Simulation summary

| Crystal | Symmetry | Functional | Result |
|---|---|---|---|
| tin molybdenum sulfide SnMoS4 | P2/m | rev-vdW-DF2 | cell volume 123.8 Å³; number of atoms in the cell 6 |
| KAl2SbO6 | P1 | DFT-r2SCAN | cell volume (Z = 5) 586.5 Å³ |
| terbium rhodium silicide Tb2Rh3Si | R-3m | DFT-r2SCAN | cell volume (hexagonal axes) 309.6 Å³; number of atoms in the cell 18; volume per atom 17.20 Å³ |
| Cs2NaAlBr6 | P-3m1 | r2SCAN+rVV10 | cell volume 325.6 Å³; number of formula units Z 1 |
| lithium molybdenum fluoride LiMoF4 | Pbcn | r2SCAN+U | cell volume 284.4 Å³; number of formula units Z 4 |
| ScBN2 | R3m | rSCAN | cell volume (hexagonal axes, Z = 3) 118.9 Å³; volume per atom 9.908 Å³ |
| intermetallic TaTcIrAl | P-43m | DFT-r2SCAN | cell volume 238.3 Å³; number of formula units Z 4 |
| SiSe2 | I-42d | DFT-PBE | cell volume 329.3 Å³; number of atoms in the cell 12 |
| Ag2CuSiSTe3 | Cm | DFT-PBEsol | cell volume 405.7 Å³; number of atoms in the cell 16 |
| intermetallic Ti8Ta4CoNi3 | I4/mmm | DFT-r2SCAN | cell volume 493.6 Å³; number of atoms in the cell 32; volume per atom 15.43 Å³ |
| Sn5GeSi4C2 | Cm | PET-OMAD-S (machine-learned potential) | cell volume 514.5 Å³; number of formula units Z 2 |
| rubidium tungsten oxide RbWO3 | Fd-3m | r2SCAN+rVV10 | cell volume 1178 Å³; number of formula units Z 16 |
| lead silicide PbSi7 | R3m | GFN1-xTB (tight binding) | cell volume (hexagonal axes) 579.0 Å³; number of formula units Z 3 |
| ordered CdS0.8Te0.2 | R3m | PET-OMAD-S+D3(BJ) (machine-learned potential) | cell volume (hexagonal axes) 768.5 Å³; number of atoms in the cell 30 |
| intermetallic Fe2Ni3Al | Cmmm | DFT-r2SCAN | cell volume (12 atoms) 136.3 Å³ |
| SnH4 (tin tetrahydride) | C2/c | PET-OMat-S+D3(BJ) (machine-learned potential) | cell volume 286.7 Å³; number of atoms in the cell 20; volume per atom 14.33 Å³ |
| PtPd3Mn4 | I4/mmm | DFT-HSE06 | cell volume (16 atoms) 246.6 Å³; volume per atom 15.41 Å³ |
| ordered Cs0.25K0.75Au | Im-3m | PET-OMAD-S+D3(BJ) (machine-learned potential) | cell volume (16 atoms) 448.6 Å³ |
| Nb4Co2C | Fd-3m | DFT-PBE | cell volume 1605 Å³; number of formula units Z 16 |
| intermetallic Ag3Hg | Pm-3m | DFT-PBEsol | cell volume (4 atoms) 70.41 Å³ |
| sodium copper manganese sulfide NaCuMnS2 | P4/nmm | DFT-r2SCAN | cell volume 201.0 Å³; number of atoms in the cell 10; volume per atom 20.10 Å³ |
| beryllium zinc telluride BeZn4Te5 | Cm | PET-OMAD-S (machine-learned potential) | cell volume (20 atoms) 536.7 Å³; volume per atom 26.84 Å³ |
| scandium zinc oxide Sc3ZnO | Pm-3m | SevenNet-0 (machine-learned potential) | cell volume (5 atoms) 84.88 Å³ |
| intermetallic BaAg5 | P6/mmm | DFT-PBE | cell volume 140.4 Å³; number of formula units Z 1; volume per atom 23.40 Å³ |
| Pt6SiGe2 | P-6 | PET-OMat-S (machine-learned potential) | cell volume (9 atoms) 140.3 Å³ |
| intermetallic LaGa4 | I4/mmm | MS-B86bl | cell volume (10 atoms) 206.7 Å³; volume per atom 20.67 Å³ |
| ordered Pd2AgZn0.5Cd0.5 | P4/mmm | DFT (LDA) | cell volume (8 atoms) 119.2 Å³ |
| CdTe | Cmc21 | DFT (LDA) | cell volume 260.9 Å³; number of formula units Z 4 |
| intermetallic TaNb2Ru | F-43m | DFT (LDA) | cell volume 254.6 Å³; number of formula units Z 4; volume per atom 15.91 Å³ |
| Ag4SiGeSe6 | Cm | DFT-r2SCAN | cell volume 605.5 Å³; number of formula units Z 2 |
| potassium cobalt phosphide K2CoP | Amm2 | DFT-PBEsol | cell volume 398.7 Å³; number of formula units Z 4 |
| InGa2N3 | Cmc21 | DFT-HSE06 | cell volume (Z = 4) 303.4 Å³ |